DFT results

Compound  Space group  Functional  Result
RbN  P4/nmm, tetragonal  DFT-r2SCAN  cell volume V (40 atoms) 1488 Å³; volume per atom 37.19 Å³
Pd7Hf3  C2/m, monoclinic  DFT-r2SCAN  cell volume V (Z = 2) 325.6 Å³; volume per atom 16.28 Å³
PbBaPCl  R3m, rhombohedral  DFT-r2SCAN  volume of the conventional unit cell (hexagonal axes) 393.3 Å³; number of atoms in the cell 12; volume per atom 32.78 Å³
Rh4CaSb12  Im-3, cubic  DFT-r2SCAN  volume of the conventional unit cell (Z = 2) 825.9 Å³